DFT results

[LDA] ordered InP0.8Sb0.2 [I-4m2], (001) plane strained biaxially by -3%: average volume per atom = 25.9 Å^3/atom